We ran the study of doping limits (r2SCAN, against HSE06's band edges) on BiNb$_{2}$SbO$_{8}$ [P2$_{1}$] and found that its p-type Fermi level limit above E$_{v}$ is 1.39 eV. When monoclinic Ga$_{2}$Se$_{3}$ is calculated with the study of doping limits (r2SCAN+rVV10, against HSE06's band edges), the p-type Fermi level limit above E$_{v}$ is -0.08 eV, the n-type doping limit below the conduction band minimum is 0.08 eV and the lower of the n-type and p-type doping limits is -0.08 eV.